Calculated properties

We ran r2SCAN shifted to the HSE06 gap on Ca2AlF8 (C2/m, monoclinic) and found that its refractive index at long wavelengths is 1.73, its electronic permittivity is 3.01, its refractive index at 589 nm is 2.50, its birefringence at long wavelengths is 0.734, its birefringence at 589 nm is 1.987 and its onset of direct absorption at 1 per μm is 1.94 eV. When C12H16Cl3Cu3N4 (P-1) is calculated with r2SCAN+rVV10 shifted to the HSE06 gap, the refractive index at long wavelengths is 1.89, the electronic permittivity is 3.57, the refractive index at 589 nm is 2.03, the birefringence at long wavelengths is 0.306, the birefringence at 589 nm is 0.523 and the onset of direct absorption at 1 per μm is 2.53 eV. When C30H35N3O4 (P1) is calculated with r2SCAN+rVV10 shifted to the HSE06 gap, the refractive index at long wavelengths is 1.73, the electronic permittivity is 2.98, the refractive index at 589 nm is 1.76, the birefringence at long wavelengths is 0.205, the birefringence at 589 nm is 0.237 and the Abbe number is 27. When K4Ta2O7 (C2/m, monoclinic) is calculated with r2SCAN shifted to the HSE06 gap, the refractive index at long wavelengths is 1.67, the electronic permittivity is 2.77, the refractive index at 589 nm is 1.69, the birefringence at long wavelengths is 0.070, the birefringence at 589 nm is 0.073 and the Abbe number is 43. When C22H26N4O2S2 (P-1, triclinic) is calculated with r2SCAN+rVV10 shifted to the HSE06 gap, the refractive index at long wavelengths is 1.80, the electronic permittivity is 3.23, the refractive index at 589 nm is 1.85, the birefringence at long wavelengths is 0.299, the birefringence at 589 nm is 0.343 and the Abbe number is 20. When Cs2YbFe(CN)6 (Fm-3m) is calculated with r2SCAN shifted to the HSE06 gap + SOC, the refractive index at long wavelengths is 1.83, the electronic permittivity is 3.36, the refractive index at 589 nm is 2.17, the onset of direct absorption at 1 per μm is 2.17 eV, the calculated onset above band gap is 0.02 eV and the onset of direct absorption at 10 per μm is 2.29 eV. When PuIrH3 (P-1) is calculated with r2SCAN shifted to the HSE06 gap, the refractive index at long wavelengths is 4.48, the electronic permittivity is 20.1, the refractive index at 589 nm is 4.25, the birefringence at long wavelengths is 0.965, the birefringence at 589 nm is 1.561 and the onset of direct absorption at 1 per μm is 0.83 eV. When C4H8N2O6U (C2/c) is calculated with r2SCAN+rVV10 shifted to the HSE06 gap, the refractive index at long wavelengths is 1.76, the electronic permittivity is 3.11, the refractive index at 589 nm is 1.82, the birefringence at long wavelengths is 0.141, the birefringence at 589 nm is 0.203 and the Abbe number is 15. We ran r2SCAN+rVV10 shifted to the HSE06 gap on Nb2Se9 (C2/c, monoclinic) and found that its refractive index at long wavelengths is 3.04, its electronic permittivity is 9.26, its refractive index at 589 nm is 3.73, its birefringence at long wavelengths is 0.521, its birefringence at 589 nm is 1.544 and its onset of direct absorption at 1 per μm is 1.48 eV. We ran r2SCAN shifted to the HSE06 gap on ZrSnO4 (Cmmm) and found that its refractive index at long wavelengths is 1.99, its electronic permittivity is 3.97, its refractive index at 589 nm is 2.03, its birefringence at long wavelengths is 0.116, its birefringence at 589 nm is 0.120 and its Abbe number is 38. When K2CAsPO7 (P21/m) is calculated with r2SCAN shifted to the HSE06 gap, the refractive index at long wavelengths is 1.59, the electronic permittivity is 2.54, the refractive index at 589 nm is 1.62, the birefringence at long wavelengths is 0.049, the birefringence at 589 nm is 0.061 and the Abbe number is 41. When NaCmF4 (P3, trigonal) is calculated with r2SCAN shifted to the HSE06 gap, the refractive index at long wavelengths is 1.54, the electronic permittivity is 2.38, the refractive index at 589 nm is 1.55, the birefringence at long wavelengths is 0.010, the birefringence at 589 nm is 0.011 and the Abbe number is 99. When Sn2PoS6 (P-31m, trigonal) is calculated with r2SCAN shifted to the HSE06 gap + SOC, the refractive index at long wavelengths is 3.11, the electronic permittivity is 9.66, the refractive index at 589 nm is 4.13, the birefringence at long wavelengths is 0.336, the birefringence at 589 nm is 0.701 and the onset of direct absorption at 1 per μm is 1.75 eV. When FrTlS (Pnma, orthorhombic) is calculated with r2SCAN+rVV10 shifted to the HSE06 gap, the refractive index at long wavelengths is 2.37, the electronic permittivity is 5.59, the refractive index at 589 nm is 2.57, the birefringence at long wavelengths is 0.050, the birefringence at 589 nm is 0.054 and the onset of direct absorption at 1 per μm is 2.89 eV. We ran r2SCAN+U+rVV10 shifted to the HSE06 gap on Rb2NiCl6 (Fm-3m, cubic) and found that its refractive index at long wavelengths is 2.13, its electronic permittivity is 4.54, its refractive index at 589 nm is 2.66, its onset of direct absorption at 1 per μm is 2.28 eV, its calculated onset above band gap is 0.63 eV and its onset of direct absorption at 10 per μm is 2.37 eV. When NaLaTe2O8 (I-4, tetragonal) is calculated with r2SCAN shifted to the HSE06 gap, the refractive index at long wavelengths is 1.88, the electronic permittivity is 3.53, the refractive index at 589 nm is 1.92, the birefringence at long wavelengths is 0.029, the birefringence at 589 nm is 0.029 and the Abbe number is 32. We ran r2SCAN+rVV10 shifted to the HSE06 gap on TiNbO4(OH) (Pnma, orthorhombic) and found that its refractive index at long wavelengths is 2.01, its electronic permittivity is 4.04, its refractive index at 589 nm is 2.07, its birefringence at long wavelengths is 0.089, its birefringence at 589 nm is 0.086 and its Abbe number is 26. We ran r2SCAN+rVV10 shifted to the HSE06 gap on Ca2MgSnCl8 (P2/m, monoclinic) and found that its refractive index at long wavelengths is 1.83, its electronic permittivity is 3.33, its refractive index at 589 nm is 1.87, its birefringence at long wavelengths is 0.060, its birefringence at 589 nm is 0.063 and its Abbe number is 25. When Ca5As3H (P63/mcm, hexagonal) is calculated with r2SCAN shifted to the HSE06 gap, the refractive index at long wavelengths is 2.89, the electronic permittivity is 8.37, the refractive index at 589 nm is 3.41, the birefringence at long wavelengths is 0.076, the birefringence at 589 nm is 0.177 and the onset of direct absorption at 1 per μm is 1.64 eV. When Li2CaSnF8 (I-4, tetragonal) is calculated with r2SCAN shifted to the HSE06 gap, the refractive index at long wavelengths is 1.47, the electronic permittivity is 2.16, the refractive index at 589 nm is 1.48, the birefringence at long wavelengths is 0.011, the birefringence at 589 nm is 0.012 and the Abbe number is 89. We ran r2SCAN+rVV10 shifted to the HSE06 gap on BaPtS6 (P-1, triclinic) and found that its refractive index at long wavelengths is 2.34, its electronic permittivity is 5.45, its refractive index at 589 nm is 2.57, its birefringence at long wavelengths is 0.433, its birefringence at 589 nm is 0.606 and its onset of direct absorption at 1 per μm is 2.42 eV. When Cs4Rb2Zn2O5 (Cm) is calculated with r2SCAN shifted to the HSE06 gap, the refractive index at long wavelengths is 1.81, the electronic permittivity is 3.28, the refractive index at 589 nm is 1.87, the birefringence at long wavelengths is 0.066, the birefringence at 589 nm is 0.091 and the Abbe number is 18. We ran r2SCAN+rVV10 shifted to the HSE06 gap on C10H18Cl2N2O4Zn (C2/c) and found that its refractive index at long wavelengths is 1.62, its electronic permittivity is 2.61, its refractive index at 589 nm is 1.63, its birefringence at long wavelengths is 0.062, its birefringence at 589 nm is 0.065 and its Abbe number is 60. We ran r2SCAN+rVV10 shifted to the HSE06 gap on CsFeS2 (Immm, orthorhombic) and found that its refractive index at long wavelengths is 2.21, its electronic permittivity is 4.86, its refractive index at 589 nm is 2.40, its birefringence at long wavelengths is 0.289, its birefringence at 589 nm is 0.390 and its onset of direct absorption at 1 per μm is 2.78 eV. When NaCuMnTe2 (P3m1, trigonal) is calculated with r2SCAN+rVV10 shifted to the HSE06 gap, the refractive index at long wavelengths is 2.64, the electronic permittivity is 6.97, the refractive index at 589 nm is 3.08, the birefringence at long wavelengths is 0.067, the birefringence at 589 nm is 0.246 and the onset of direct absorption at 1 per μm is 2.08 eV. When Ce2(CN2)N2 (P-3m1) is calculated with r2SCAN shifted to the HSE06 gap, the refractive index at long wavelengths is 2.72, the electronic permittivity is 7.39, the refractive index at 589 nm is 3.27, the birefringence at long wavelengths is 0.256, the birefringence at 589 nm is 0.283 and the onset of direct absorption at 1 per μm is 2.28 eV. When RbSnSeS2 (P-1) is calculated with r2SCAN+rVV10 shifted to the HSE06 gap, the refractive index at long wavelengths is 2.33, the electronic permittivity is 5.41, the refractive index at 589 nm is 2.51, the birefringence at long wavelengths is 0.251, the birefringence at 589 nm is 0.323 and the onset of direct absorption at 1 per μm is 2.54 eV. When RbCu3O2 (P-3m1, trigonal) is calculated with r2SCAN shifted to the HSE06 gap, the refractive index at long wavelengths is 2.04, the electronic permittivity is 4.18, the refractive index at 589 nm is 2.18, the birefringence at long wavelengths is 0.379, the birefringence at 589 nm is 0.509 and the Abbe number is 8.3. When Mg3CoBr8 (R-3m, rhombohedral) is calculated with r2SCAN+U+rVV10 shifted to the HSE06 gap, the refractive index at long wavelengths is 1.86, the electronic permittivity is 3.47, the refractive index at 589 nm is 1.90, the birefringence at long wavelengths is 0.033, the birefringence at 589 nm is 0.036 and the Abbe number is 34. When Li3LuBr6 (C2/c) is calculated with r2SCAN+rVV10 shifted to the HSE06 gap, the refractive index at long wavelengths is 1.85, the electronic permittivity is 3.44, the refractive index at 589 nm is 1.89, the birefringence at long wavelengths is 0.013, the birefringence at 589 nm is 0.014 and the Abbe number is 35. We ran r2SCAN+rVV10 shifted to the HSE06 gap on PbPtO4 (C2/m, monoclinic) and found that its refractive index at long wavelengths is 2.75, its electronic permittivity is 7.56, its refractive index at 589 nm is 3.03, its birefringence at long wavelengths is 0.736, its birefringence at 589 nm is 0.981 and its onset of direct absorption at 1 per μm is 2.58 eV. When BaPrNpO6 (P-31c, trigonal) is calculated with r2SCAN shifted to the HSE06 gap, the refractive index at long wavelengths is 1.97, the electronic permittivity is 3.88, the refractive index at 589 nm is 2.03, the birefringence at long wavelengths is 0.142, the birefringence at 589 nm is 0.156 and the Abbe number is 21.